Calculated properties

compound, space group, method, result
cubic HfTa3C4, #221, GGA-PBEsol, volume of the unit cell (8 atoms) 89.59 Å³; volume per atom 11.20 Å³
cubic Ga4SbAs3, #215, GGA-PBEsol, volume of the unit cell 193.0 Å³; number of formula units Z 1
cubic Sr3InO, #221, GGA-PBEsol, volume of the unit cell 136.1 Å³; number of formula units Z 1
hexagonal Sc2CSb, #194, MS1, volume of the unit cell (Z = 2) 145.2 Å³; volume per atom 18.15 Å³
Rb2MnSnSe4, Fddd, r2SCAN+rVV10, volume of the unit cell 2081 Å³; number of formula units Z 8; volume per atom 32.51 Å³
monoclinic ordered As2S1.5Te1.5, #8, rev-vdW-DF2, volume of the unit cell 491.7 Å³; number of atoms in the cell 20; volume per atom 24.59 Å³
Ag2HgSnS2Te2, Fmm2, r2SCAN+D3(BJ), volume of the unit cell 914.5 Å³; number of formula units Z 4
orthorhombic (O2)RuF5, #71, r2SCAN+rVV10, volume of the unit cell 239.0 Å³; number of atoms in the cell 16
cubic ordered CsHg0.5Cd0.5Br3, #225, r2SCAN meta-GGA, volume of the unit cell (40 atoms) 1384 Å³
rhombohedral KCuGa2Ge2, #166, HSE06+D3, "volume of the unit cell (hexagonal axes, 18 atoms) 385.2 Å³"
cubic Ni3PtN, #221, GGA-PBEsol, volume of the unit cell (5 atoms) 52.61 Å³
rhombohedral CdZnSe2, #160, r2SCAN meta-GGA, volume of the unit cell (hexagonal axes) 306.9 Å³; number of formula units Z 3